1. Ba2ZnMoO6 (Fm-3m): MACE-MPA-0 (machine-learned potential) conventional cell volume (40 atoms) 557.2 Å³
2. Co2 La1 Pt2 Si1 (Cmmm, No. 65): MACE-MPA-0 (machine-learned potential) conventional cell volume (Z = 2) 196.1 Å³
3. Na3La2CeTe6 (C2/m): r2SCAN+rVV10 conventional cell volume 814.1 Å³, number of atoms in the cell 24
4. Bi1 Cu1 Se5 Sn3 (P3m1, No. 156): HSE conventional cell volume (10 atoms) 263.7 Å³
5. P-AuBr: r2SCAN+rVV10 conventional cell volume 217.7 Å³, number of atoms in the cell 8
6. Ir5NiCu4 (P3m1): r²SCAN conventional cell volume 130.7 Å³, number of atoms in the cell 10
7. C1 Zr1 (P6₃/mmc, No. 194): GGA-PBEsol conventional cell volume 59.97 Å³, number of atoms in the cell 4
8. Cu1 Mn2 O6 (P-31m, No. 162): r2SCAN+U conventional cell volume (Z = 1) 85.05 Å³
9. TiMo3 (P4/mmm): SG4 conventional cell volume 61.05 Å³, number of formula units Z 1
10. Ca2 Ni1 Pt4 Sn3 (P-4m2, No. 115): r²SCAN conventional cell volume (10 atoms) 204.1 Å³
11. Sb2 Sc1 Zr3 (P4mm, No. 99): r²SCAN conventional cell volume 137.4 Å³, number of atoms in the cell 6
12. Mn1 V4 W3 (P4/mmm, No. 123): r²SCAN conventional cell volume 110.2 Å³, number of formula units Z 1, volume per atom 13.78 Å³
13. Fe3CoPtNi3 (Pmm2): GGA-PBEsol conventional cell volume 91.00 Å³, number of atoms in the cell 8
14. Cr1 O6 W1 (P4cc, No. 103): GGA-PBEsol conventional cell volume (16 atoms) 198.0 Å³
15. Cu3 Ga1 Pt4 (I4/mmm, No. 139): r²SCAN conventional cell volume 218.7 Å³, number of atoms in the cell 16
16. Lu1 Nb1 Os2 (P4/mmm, No. 123): r²SCAN conventional cell volume (Z = 1) 68.68 Å³
17. I3 Y1 (R-3, No. 148): SCAN+rVV10 conventional cell volume (hexagonal axes, 24 atoms) 1021 Å³, volume per atom 42.54 Å³
18. C2 N1 Ti3 (I4/mmm, No. 139): r²SCAN conventional cell volume (12 atoms) 118.8 Å³, volume per atom 9.897 Å³
19. Be1 Na1 P1 (P-6m2, No. 187): HSE conventional cell volume 52.03 Å³, number of formula units Z 1, volume per atom 17.34 Å³
20. B2 Ba1 H2 O5 (P2/c, No. 13): r²SCAN conventional cell volume (Z = 6) 592.8 Å³
21. K3CdB5O10 (P21/c): MS2 conventional cell volume 1075 Å³, number of atoms in the cell 76
22. Sr13Y6F43 (R3): r²SCAN conventional cell volume (hexagonal axes, 186 atoms) 2645 Å³
23. KBeP (C2/m): r2SCAN+rVV10 conventional cell volume (Z = 4) 267.0 Å³, volume per atom 22.25 Å³
24. Ag1 Br6 Mn1 Ru1 (P312, No. 149): r2SCAN+U+rVV10 conventional cell volume 240.6 Å³, number of formula units Z 1